Calculated properties

* barium metatantalate (No. 83): r²SCAN unit cell volume (Z = 5) 626.9 Å³
* zinc-blende CdSe (F-43m): MS2 unit-cell volume (Z = 4) 228.2 Å³, volume per atom 28.53 Å³